Calculated properties

| crystal | space group | method | result |
|---|---|---|---|
| YHTeSe | #6 | vdW-DF-cx | cell volume V 211.9 Å³; number of formula units Z 2 |
| TaNbP₂ | #12 | MACE-MPA-0 (machine-learned potential) | cell volume V 260.5 Å³; number of formula units Z 4 |
| NbWSbP | #44 | DFT (LDA) | cell volume V (8 atoms) 138.7 Å³ |
| Na₂Mo₃S₄ | #2 | DFT-r2SCAN | cell volume V 330.7 Å³; number of formula units Z 2 |
| MgCdTe₂ | #115 | DFT-PBE | cell volume V 144.1 Å³; number of formula units Z 1 |
| Al₄As₃Sb | #160 | GFN1-xTB (tight binding) | cell volume V (hexagonal axes) 541.5 Å³; number of formula units Z 3 |
| Y₆In₃O | #36 | DFT-r2SCAN | cell volume V (Z = 4) 1094 Å³ |
| YOBr | P4/nmm | r2SCAN+rVV10 | cell volume V 120.8 Å³; number of atoms in the cell 6 |
| In3Al3PAs5 | P3m1 | PET-OMAD-S (machine-learned potential) | cell volume V (12 atoms) 300.2 Å³ |
| Nb₄S₃Se₃Te₂ | #156 | PBE+D3(BJ) | cell volume V (12 atoms) 254.1 Å³ |
| SrCaHgP₂ | #36 | DFT-r2SCAN | cell volume V (Z = 4) 497.2 Å³; volume per atom 24.86 Å³ |
| K₂SnSeTe | #11 | DFT-PBEsol | cell volume V (Z = 2) 382.6 Å³ |
| CaIn₂Bi₂ | #194 | MACE-MPA-0 (machine-learned potential) | cell volume V (Z = 2) 353.9 Å³ |
| TiMo | #221 | DFT-PBE | cell volume V 31.70 Å³; number of atoms in the cell 2; volume per atom 15.85 Å³ |
| Sr₂AuBiO₆ | #12 | DFT-r2SCAN | cell volume V 304.4 Å³; number of atoms in the cell 20 |
| RuPt₂Al₄ | #166 | DFT-HSE06 | cell volume V (hexagonal axes) 315.0 Å³; number of formula units Z 3 |
| brucite MgH2O2 | P-3m1 | r2SCAN+D3(BJ) | cell volume V (5 atoms) 38.51 Å³ |
| PtCuAl₂ | #4 | MACE-MPA-0 (machine-learned potential) | cell volume V 112.9 Å³; number of atoms in the cell 8; volume per atom 14.11 Å³ |
| WNi₃Zn₂ | #123 | PET-MAD-S 1.6 (machine-learned potential) | cell volume V 72.29 Å³; number of atoms in the cell 6 |
| KInGe4Se10 | I-4 | r2SCAN+rVV10 | cell volume V 1146 Å³; number of atoms in the cell 32 |
| Pd₃Si | #221 | DFT-HSE06 | cell volume V 56.41 Å³; number of formula units Z 1; volume per atom 14.10 Å³ |
| BaAg₂S₂ | #164 | PET-OMAD-S (machine-learned potential) | cell volume V 114.7 Å³; number of atoms in the cell 5 |
| Na2AcLuSe4 | P2/m | DFT-PBEsol | cell volume V (Z = 1) 215.3 Å³; volume per atom 26.91 Å³ |
| Hf₃NbO₈ | #115 | PET-MAD-S 1.6 (machine-learned potential) | cell volume V (Z = 1) 130.8 Å³ |